Simulation summary

Formula; Symmetry; Method; Result
K2FeO3; Cmcm; r2SCAN+U; "cell volume 429.8 Å³; number of formula units Z 4"
LiMoSe2; R-3m; PET-OMAD-S (machine-learned potential); "unit-cell volume (hexagonal axes) 204.2 Å³; number of atoms in the cell 12"